First-principles data

Hg4Se3S (P3221) by r2SCAN+rVV10 → total magnetic moment 0.00 μB/formula unit
HfTa2CrC4 (C2/m) by r2SCAN+rVV10 (remark: another spin order may be lower) → total magnetic moment 2.36 μB/formula unit